First-principles data

At the PBE+U level, Ca<sub>3</sub>CrFeO<sub>6</sub> in R-3c (remark: another spin order may be lower) shows a total magnetic moment of 2.00 μB per formula unit. At the DFT-r2SCAN level, Ir2B in P21/m shows a total magnetic moment of 0.00 μB/formula unit. According to DFT-r2SCAN, YPS in Pnma has a total spin moment of 0.00 μB per formula unit. According to DFT-r2SCAN, Ag<sub>2</sub>ZnGaF<sub>7</sub> in Imma has a total spin moment of 0.00 μB per formula unit. According to DFT-r2SCAN, Sr<sub>5</sub>La<sub>2</sub>Pd<sub>17</sub> in Cmm2 has a net magnetic moment per f.u. of 0.00 Bohr magnetons. According to DFT-r2SCAN, Mn<sub>2</sub>CoBi<sub>3</sub>S<sub>6</sub> in C2/m (remark: another spin order may be lower) has a magnetic moment of 8.09 μB/formula unit. At the AM05 level, GeFe2O4 in I-42m (remark: not the ground state; doubtful: it relaxed to a cell whose proportions differ from the given one's by over 8%) shows a magnetic moment of 8.00 μB/formula unit. According to DFT-r2SCAN, KBiFeSbO<sub>6</sub> in R3 has a magnetic moment per formula unit of 0.00 μB. At the LAK level, ZrFeNi4 in F-43m shows a total magnetic moment of 4.20 μB per formula unit. According to r2SCAN+U, Ba3ScU2O9 in Cm has a net magnetic moment of 3.0 μB/formula unit. According to DFT-r2SCAN, Ag<sub>2</sub>NiV<sub>3</sub>O<sub>8</sub> in R-3m (remark: another spin order may be lower) has a magnetic moment per formula unit of 5.00 μB. At the r2SCAN+rVV10 level, Eu<sub>2</sub>SnBr<sub>6</sub> in P-3m1 (remark: the magnetic order is undecided) shows a magnetic moment per formula unit of 14.00 μB. At the RPBE level, FeNi<sub>2</sub> in Cmmm shows a magnetic moment of 4.11 μB per formula unit. At the r2SCAN+rVV10 level, Sr<sub>2</sub>PtAgSn<sub>2</sub> in Pmc2<sub>1</sub> shows a net magnetic moment of 0.00 μB/formula unit. At the DFT-PBE level, PbF2 in P41212 shows a magnetic moment of 0.00 μB per formula unit. According to r2SCAN+U+rVV10, spinel sodium molybdate has a total magnetic moment of 0.00 μB per formula unit. At the DFT-r2SCAN level, WTi<sub>3</sub>O<sub>8</sub> in C222 (remark: another spin order may be lower) shows a total magnetic moment of 1.57 μB/formula unit. At the DFT-PBEsol level, FePb2TaO6 in I4/m (remark: not the ground state) shows a total magnetic moment of 5.0 μB per formula unit. At the DFT-r2SCAN level, lanthanum metaborate in C2 shows a magnetic moment of 0.00 μB per formula unit. At the PBE+U level, Ni<sub>3</sub>AsO<sub>4</sub>F<sub>3</sub> in R3 shows a magnetic moment per formula unit of 0.00 μB. At the DFT-r2SCAN level, Gd3NbO7 in Cmcm (remark: the magnetic order is undecided) shows a net magnetic moment of 7.00 μB/formula unit. According to DFT-r2SCAN, MnHf<sub>2</sub>TaN<sub>5</sub> in Cmcm has a total magnetic moment of 0.00 μB/formula unit. According to r2SCAN+rVV10, Ge2NbOF7 in Pc has a net magnetic moment of 0.00 μB per formula unit. According to DFT-r2SCAN, FeRu<sub>3</sub>Ir<sub>4</sub> in C2/m has a net magnetic moment per f.u. of 0.00 Bohr magnetons. According to DFT-r2SCAN, Sr4Ga6O12Se in I-43m has a net magnetic moment per f.u. of 0.00 Bohr magnetons. According to DFT-r2SCAN, Zr<sub>3</sub>Nb<sub>2</sub>Ge<sub>3</sub> in P6<sub>3</sub>/mcm has a magnetic moment per formula unit of 0.00 μB. According to DFT-r2SCAN, CsB3C2N2 in P-6 has a net magnetic moment of 0.00 μB per formula unit. At the DFT-PBE level, LuNiGa in Pnma shows a total spin moment of 0.00 μB per formula unit. According to DFT-r2SCAN, cubic rubidium hexafluoromanganate(IV) has a magnetic moment per formula unit of 3.00 μB. At the DFT-r2SCAN level, Pt<sub>7</sub>Ag<sub>9</sub>Ga<sub>2</sub> in P3m1 shows a net moment per formula unit of 0.00 μB. According to r2SCAN+U+rVV10, MnTcO<sub>3</sub> in Pnma has a magnetic moment per formula unit of 0.00 μB. At the DFT-r2SCAN level, MnAuF<sub>6</sub> in R-3 (remark: another spin order may be lower) shows a total magnetic moment of 4.0 μB per formula unit.